Calculations on amorphous Si65Mg35 oxynitride with 56% N with r2SCAN+rVV10 (remark: a learned potential made the glass) yield a κ_min (Cahill-Pohl, 300 K) of 1.4 W m-1 K-1, a high-temperature minimum thermal conductivity (Cahill model) of 2.0 W m-1 K-1, a longitudinal sound velocity of 8.46 km/s and a shear sound velocity of 4.82 km/s.
With r2SCAN+rVV10, we obtain for a (10-10) slab of lanthanum monoxide in P-3m1 a WF of 2.7 eV.